First-principles data

NiCuBi2 in P-3m1 was studied in HISS, where its unit-cell volume (4 atoms) equals 80.32 Å³.
trigonal NiO6PbPu in #163 was studied in r2SCAN+U, where its unit-cell volume (Z = 2) equals 226.8 Å³ and its volume per atom equals 12.60 Å³.